Task: estimate the HSE06 result for rhombohedral Sc2GeS [R-3m].
Answer: lowest zone-center optical phonon frequency (negative if imaginary) 185.1 cm-1

Task: estimate the PET-OMAD-S (machine-learned potential) result for orthorhombic Ir5RuMoNb [Pmm2].
Answer: lowest zone-center optical phonon frequency (negative if imaginary) 114.4 cm-1

Q: What does HSE06 give for cubic RuMnTa2 [Fm-3m]?
A: The lowest zone-center optical phonon frequency (negative if imaginary) is 141.1 cm-1.

Q: What does PET-OMat-S+D3(BJ) (machine-learned potential) give for rhombohedral AlInZn3S6 [R3m]?
A: The lowest zone-center optical phonon frequency (negative if imaginary) is 20.94 cm-1.

Task: estimate the MACE-MPA-0 (machine-learned potential) result for tetragonal Pd2CaPAs [I4mm].
Answer: lowest zone-center optical phonon frequency (negative if imaginary) 51.05 cm-1

Q: What does PET-OMat-S (machine-learned potential) give for tetragonal TlCr2 [I4/mmm]?
A: The lowest zone-center optical phonon frequency (negative if imaginary) is 95.23 cm-1.

Q: What does HSE06 give for orthorhombic AgNb5 [Cmmm]?
A: The lowest zone-center optical phonon frequency (negative if imaginary) is 97.33 cm-1.

Task: estimate the HSE06 result for cubic CaBa2H6 [Fm-3m].
Answer: lowest zone-center optical phonon frequency (negative if imaginary) -331.0 cm-1

Task: estimate the r2SCAN result for orthorhombic RbCsTe2 [Pmc21] (-1% biaxial strain in the (001) plane).
Answer: lowest zone-center optical phonon frequency (negative if imaginary) 26.26 cm-1

Q: What does WC give for tetragonal InTa3 [P4/mmm]?
A: The lowest zone-center optical phonon frequency (negative if imaginary) is 109.3 cm-1.

Q: What does HSE06 give for cubic Zn5Sc [F-43m] (on the lattice of ScCu5)?
A: The lowest zone-center optical phonon frequency (negative if imaginary) is 92.77 cm-1.

Q: What does SevenNet-l3i5 (machine-learned potential) give for monoclinic SnCuScS3 [P21/m]?
A: The lowest zone-center optical phonon frequency (negative if imaginary) is 42.36 cm-1.

Q: What does rev-vdW-DF2 give for 2H-tungsten ditelluride [P63/mmc] (-1% uniaxial strain along [0001])?
A: The lowest zone-center optical phonon frequency (negative if imaginary) is 24.39 cm-1, the lattice thermal conductivity at 300 K, averaged over x, y and z is 15.42 W/m-K, the κ_L perpendicular to c at 300 K is 21.67 W/m-K, the lattice contribution to the c-axis thermal conductivity at 300 K is 2.922 W/m-K and the average lattice thermal conductivity of the isotopically pure crystal at 300 K is 15.89 W/m-K.

Task: estimate the PET-OMat-S (machine-learned potential) result for rhombohedral Sn2Au [R-3m] (+1.5% shear strain between [11-20] and [0001]) (remark: doubtful: this method may have relaxed the cell to another structure than the given one).
Answer: lowest zone-center optical phonon frequency (negative if imaginary) 89.54 cm-1

Q: What does PET-OMAD-S (machine-learned potential) give for orthorhombic LaBa3 [Pmm2]?
A: The lowest zone-center optical phonon frequency (negative if imaginary) is 28.50 cm-1.

Task: estimate the MACE-MPA-0 (machine-learned potential) result for orthorhombic AlCuRu2 [Pmmm].
Answer: lowest zone-center optical phonon frequency (negative if imaginary) 131.7 cm-1